DFT results

LDA predicts that Sr4Mn4Sn3Ge (I4mm) (remark: not the ground state) has a net magnetic moment of 13.63 μB/formula unit.

LDA gives monoclinic Fe4AlGaB4 (No. 12) (remark: another spin order may be lower) a magnetic moment per formula unit of 5.51 μB.

r²SCAN+rVV10 gives tetragonal Ac2C2N (No. 129) a magnetic moment of 0.00 μB per formula unit.

r²SCAN+rVV10 gives trigonal Tl2HfF6 (No. 164) a net magnetic moment of 0.00 μB per formula unit.

GGA-PBE predicts that monoclinic RbAu(IO3)4 (No. 5) has a total spin moment of 0.00 μB per formula unit.

r²SCAN predicts that cubic Nb3Co3Sb4 (No. 220) has a total magnetic moment per formula unit of 0.00 μB.

r²SCAN+rVV10 gives tetragonal CsKNaAlH2F4 (No. 119) a net magnetic moment of 0.00 μB/formula unit.

rMS-RPBEl gives tetragonal Cs2NiCl5 (No. 123) a magnetic moment of 0.00 μB per formula unit.

r²SCAN predicts that triclinic Li3Zn2Be2Al3S10 (No. 1) has a magnetic moment per formula unit of 0.00 μB.

r²SCAN+U predicts that orthorhombic Li11Co6O18 (No. 43) has a total magnetic moment of 0.00 μB per formula unit.

GGA-PBEsol predicts that RbNdS2 (R-3m) (remark: other calculations of this phase find no net moment) has a total spin moment of 3.0 μB/formula unit.

r²SCAN gives orthorhombic BaCu2O4 (No. 65) a magnetic moment per formula unit of 0.00 μB.

r²SCAN predicts that thiospinel CuTi2S4 has a total magnetic moment per formula unit of 0.67 μB.

r²SCAN gives triclinic Sc2Nb2F13 (No. 1) (remark: the magnetic order is undecided) a magnetic moment per formula unit of 0.00 μB.

vdW-DF2 gives calcite-type iron(III) borate (remark: in its own antiferromagnetic order) a total magnetic moment of 0.00 μB/formula unit.

r²SCAN+rVV10 predicts that cubic K6BiH2Br (No. 225) has a total magnetic moment of 0.00 μB per formula unit.